r²SCAN+rVV10 gives the (010) surface of CrZrTaC3 in Imm2 (4.5 Å film) a computed band gap of 0.0 eV. DD-r²SCANH gives IBr in P21/c (at 4 GPa) a computed band gap of 1.6 eV. HLE16 predicts that TiSnPtS6 in #146 has a computed band gap of 0.7 eV. r2SCAN gives Nb4P3 in #63 a computed band gap of 0.0 eV. LDA gives Sr2MgAlIn2 in #8 a computed band gap of 0.0 eV. HSE06 predicts that Cs2HgGe2 in #12 has a computed band gap of 0.3 eV. HSE06 predicts that Mn2NiPt9 in #164 has a computed band gap of 0.0 eV.